Simulation summary

With DFT-r2SCAN, we obtain for YbZnF$_4$ in P2$_1$/c, No. 14 a V/N of 12.6 A^3/atom.
With DFT-r2SCAN, we obtain for Ca$_2$YZn$_4$Ge$_4$ in Immm, No. 71 a Ca-site V$_{zz}$ of -0.69 ×10²¹ V/m², a quadrupole asymmetry parameter for calcium of 0.92, a magnitude of the Ca quadrupole coupling constant of 0.677 MHz, a highest zero-field quadrupole resonance frequency of the Ca nuclei of 0.132 MHz, an Y-site V$_{zz}$ of -2.22 ×10²¹ V/m² and a quadrupole asymmetry parameter for yttrium of 0.67.
Calculations on AgBiF4 in I41/amd with DFT-HSE06 yield a calculated smallest direct gap of 4.87 eV, a calculated E$_{gap}$ with SO coupling of 4.14 eV and a calculated direct band gap with SOC of 4.21 eV.
Calculations on Y$_4$CNS$_2$ in P2/m, No. 10 with DFT-r2SCAN yield a product of resistivity and electron mean free path along the least favourable axis of 24.5 ×10⁻¹⁶ Ω m².
With EV93, we obtain for Al$_6$Se$_5$S in P3m1, No. 156 (-3% equibiaxial strain in (0001)) a m$_h$* (harmonic average over directions) of 0.794 m₀.
Calculations on the Zr$_5$AlSn$_2$(101) surface in I4/mcm, No. 140 (Zr termination above Sn) with DFT-r2SCAN yield a surface energy σ of 1.66 J/m2.
With DFT-HSE06, we obtain for NbSi5C6 in P3m1 an enthalpy of formation of -0.14 eV atom⁻¹.
With DFT-HSE06, we obtain for Ag3Al2Si3BO12 in C2 a V/N of 12.8 A^3/atom.